First-principles data

Y6Ru2Bi in Immm, #71 by r2SCAN meta-GGA → energy above hull 56 meV/atom, cohesive energy 4.85 eV/atom, states at Fermi level 0.68 per eV per atom, unenhanced Sommerfeld coefficient 14.40 mJ/(mol K²), density 6.50 g/cm³, formation energy with spin-orbit coupling -0.441 eV/atom
CaMnRuP2 in I-4m2, #119 by r2SCAN meta-GGA → energy above hull 101 meV/atom, cohesive energy 4.58 eV/atom, states at Fermi level 0.39 per eV per atom, unenhanced Sommerfeld coefficient 4.55 mJ/(mol K²), density 5.46 g/cm³
ZrPtZnIn in F-43m, #216 by r2SCAN meta-GGA → energy above hull 95 meV/atom, cohesive energy 4.44 eV/atom, states at Fermi level 0.36 per eV per atom, unenhanced Sommerfeld coefficient 3.40 mJ/(mol K²), density 10.83 g/cm³, formation energy with spin-orbit coupling -0.616 eV/atom
TiIrRhCd in F-43m, #216 by PBEsol+DMFT → electronic heat capacity coefficient γ 1.456 mJ/(mol K²)
Bi4CuTe7 in P-3m1, #164 by r2SCAN+rVV10 → energy above hull 57 meV/atom, cohesive energy 2.83 eV/atom, states at Fermi level 0.57 per eV per atom, unenhanced Sommerfeld coefficient 16.2 mJ/(mol K²), density 7.72 g/cm³, formation energy with spin-orbit coupling -0.117 eV/atom
Hf3ZrO8 in P-1 by r2SCAN meta-GGA → isochoric heat capacity (50 K) 29 J/(mol K), isochoric heat capacity (100 K) 86 J/(mol K), isochoric heat capacity (200 K) 176 J/(mol K), isochoric heat capacity (298 K) 226 J/(mol K), isochoric heat capacity (600 K) 276 J/(mol K), isochoric heat capacity (1000 K) 290 J/(mol K)
zinc blende iron mononitride (FeN) in F-43m, #216 by PBEsol+DMFT → electronic heat capacity coefficient γ 4.748 mJ/(mol K²)
BaSe (barium selenide) in P6_3/mmc, #194 by PET-OMAD-S (machine-learned potential) → lowest optical phonon at the zone centre (negative if imaginary) 73.57 cm⁻¹, mean linear thermal expansion coefficient at 300 K 13.56 10⁻⁶/K, thermal expansion coefficient across the c axis at 300 K 10.83 10⁻⁶/K, thermal expansion coefficient along the c axis at 300 K 19.02 10⁻⁶/K, mean Grüneisen parameter at 300 K 1.263, heat capacity at constant pressure at 300 K 49.72 J/(mol K)
Lu3Ni6Si2 in Im-3m by r2SCAN meta-GGA → energy above hull 0.0 meV/atom, cohesive energy 5.25 eV/atom, states at Fermi level 0.27 per eV per atom, unenhanced Sommerfeld coefficient 7.0 mJ/(mol K²), density 9.78 g/cm³
PtRh in P-6m2, #187 by PBEsol+DMFT → electronic heat capacity coefficient γ 11.960 mJ/(mol K²)
Rb6LuS4 in P6_3mc, #186 by r2SCAN+rVV10 → energy above hull 10 meV/atom, cohesive energy 3.42 eV/atom, states at Fermi level 0.11 per eV per atom, unenhanced Sommerfeld coefficient 2.9 mJ/(mol K²), density 3.45 g/cm³
Cu5Au7 in C2/m, #12 by r2SCAN meta-GGA → energy above hull 32 meV/atom, cohesive energy 3.64 eV/atom, states at Fermi level 0.27 per eV per atom, unenhanced Sommerfeld coefficient 7.6 mJ/(mol K²), density 15.52 g/cm³, formation energy with spin-orbit coupling -0.027 eV/atom
CaY2SnC in P4/mmm by r2SCAN meta-GGA → energy above hull 22 meV/atom, cohesive energy 4.93 eV/atom, states at Fermi level 0.09 per eV per atom, unenhanced Sommerfeld coefficient 1.00 mJ/(mol K²), density 4.87 g/cm³, formation energy with spin-orbit coupling -0.690 eV/atom
CePdZn in Pnma by r2SCAN meta-GGA → energy above hull 0.0 meV/atom, cohesive energy 3.86 eV/atom, states at Fermi level 1.07 per eV per atom, unenhanced Sommerfeld coefficient 7.59 mJ/(mol K²), density 8.32 g/cm³
Ba2PdPt4Sn3 in P-4m2 by r2SCAN meta-GGA → energy above hull 71 meV/atom, cohesive energy 4.82 eV/atom, states at Fermi level 0.53 per eV per atom, unenhanced Sommerfeld coefficient 12.5 mJ/(mol K²), density 10.72 g/cm³, formation energy with spin-orbit coupling -0.717 eV/atom
Zn2Mn2Nb2O9 in P-3c1, #165 by r2SCAN+U → isochoric heat capacity (50 K) 50 J/(mol K), isochoric heat capacity (100 K) 132 J/(mol K), isochoric heat capacity (200 K) 240 J/(mol K), isochoric heat capacity (298 K) 296 J/(mol K), isochoric heat capacity (600 K) 350 J/(mol K), isochoric heat capacity (1000 K) 364 J/(mol K)
Dy2MgS4 in Cmc21 by r2SCAN, harmonic, at constant volume → harmonic heat capacity at 298 K by r2SCAN 160.3 J/(mol K)
Na3B20 in Cmmm, #65 by r2SCAN meta-GGA → energy above hull 0.0 meV/atom, cohesive energy 5.62 eV/atom, states at Fermi level 0.08 per eV per atom, unenhanced Sommerfeld coefficient 4.6 mJ/(mol K²), density 2.17 g/cm³
NbW2Mo in F-43m, #216 by r2SCAN meta-GGA → energy above hull 2 meV/atom, cohesive energy 7.08 eV/atom, states at Fermi level 0.45 per eV per atom, unenhanced Sommerfeld coefficient 4.24 mJ/(mol K²), density 14.22 g/cm³, formation energy with spin-orbit coupling -0.074 eV/atom
Y8NTe4S3 in R-3m by r2SCAN meta-GGA → energy above hull 75 meV/atom, cohesive energy 5.30 eV/atom, states at Fermi level 0.26 per eV per atom, unenhanced Sommerfeld coefficient 9.9 mJ/(mol K²), density 5.73 g/cm³, formation energy with spin-orbit coupling -1.819 eV/atom
CrGe (chromium monogermanide) in P2_13, #198, +0.5% (001) biaxial strain by PBEsol+DMFT → electronic heat capacity coefficient γ 21.18 mJ/(mol K²)
Sc2NiIr in Cmmm, #65 by PBEsol+DMFT → electronic heat capacity coefficient γ 4.900 mJ/(mol K²)
Rh5IrB4 in C2/m by r2SCAN meta-GGA → energy above hull 39 meV/atom, cohesive energy 6.24 eV/atom, states at Fermi level 0.47 per eV per atom, unenhanced Sommerfeld coefficient 11.1 mJ/(mol K²), density 11.1 g/cm³, formation energy with spin-orbit coupling -0.327 eV/atom
Ba6Mg23 in Fm-3m by r2SCAN meta-GGA → vibrational entropy (50 K) 130 J/(mol K), vibrational entropy (100 K) 392 J/(mol K), vibrational entropy (200 K) 800 J/(mol K), vibrational entropy (298 K) 1070 J/(mol K), vibrational entropy (600 K) 1563 J/(mol K), vibrational entropy (1000 K) 1928 J/(mol K)